First-principles data

| Crystal | Space group | Theory | Result |
|---|---|---|---|
| Ti-Mn-Au compound Ti₂MnAu | P4/mmm | r2SCAN meta-GGA | nearest neighbours (Ti–Mn) 2.73 Å; nearest neighbours (Ti–Au) 2.85 Å |
| Zn₂BeWN₄ (zinc beryllium tungsten nitride) | Pmn2₁ | r2SCAN meta-GGA | nearest neighbours (Be–N) 1.77 Å; nearest neighbours (W–N) 1.85 Å; nearest neighbours (Zn–N) 2.01 Å |
| Ba6SbS2Br3 | C2/m | r²SCAN+rVV10 | nearest neighbours (Ba–S) 3.16 Å; nearest neighbours (Ba–Br) 3.31 Å; nearest neighbours (Ba–Sb) 3.31 Å |
| AgP₃Se₆ | C2 | r²SCAN+rVV10 | nearest neighbours (P–Se) 2.15 Å; nearest neighbours (Ag–Se) 2.73 Å |
| Cs2AgVSe4 | Fddd | r²SCAN+rVV10 | nearest neighbours (V–Se) 2.30 Å; nearest neighbours (Ag–Se) 2.60 Å; nearest neighbours (Cs–Se) 3.55 Å |
| KBi2Cl7 | P-1 | r²SCAN+rVV10 | nearest neighbours (Bi–Cl) 2.55 Å; nearest neighbours (K–Cl) 3.19 Å |
| KPuSnF₆ (potassium plutonium tin fluoride) | P3 | r2SCAN meta-GGA | nearest neighbours (Sn–F) 2.23 Å; nearest neighbours (Pu–F) 2.40 Å; nearest neighbours (K–F) 2.53 Å |
| S₄SiSr₂ | Pnma | r2SCAN meta-GGA | nearest neighbours (Si–S) 2.10 Å; nearest neighbours (Sr–S) 2.94 Å |
| Be₂O₇Si₂Sr | Pmn2₁ | r2SCAN meta-GGA | nearest neighbours (Be–O) 1.60 Å; nearest neighbours (Si–O) 1.61 Å; nearest neighbours (Sr–O) 2.62 Å |
| K₂Sn₃Cl₈ (potassium tin chloride) | C2/m | r²SCAN+rVV10 | nearest neighbours (Sn–Cl) 2.66 Å; nearest neighbours (K–Cl) 3.10 Å |
| MgMnSiO4 | Pnma | r²SCAN+U | nearest neighbours (Si–O) 1.62 Å; nearest neighbours (Mg–O) 2.07 Å; nearest neighbours (Mn–O) 2.13 Å |
| Hf-Nb-Rh compound Hf₆NbRh₅ | Immm | r2SCAN meta-GGA | nearest neighbours (Hf–Rh) 2.79 Å; nearest neighbours (Hf–Nb) 2.83 Å |
| Ta-W compound Ta₅W | Cmmm | r2SCAN meta-GGA | nearest neighbours (Ta–W) 2.78 Å; nearest neighbours (Ta–Ta) 2.84 Å |
| Sn2S3 | P21/m | r²SCAN+rVV10 | nearest neighbours (Sn–S) 2.53 Å |
| Ba₄ISbTe₂ | P2/m | r²SCAN+rVV10 | nearest neighbours (Ba–Sb) 3.44 Å; nearest neighbours (Ba–Te) 3.44 Å; nearest neighbours (Ba–I) 3.57 Å |
| Rb₃Cu₂Cl₇ (rubidium copper chloride) | Ccce | r²SCAN+rVV10 | nearest neighbours (Cu–Cl) 2.25 Å; nearest neighbours (Rb–Cl) 3.25 Å |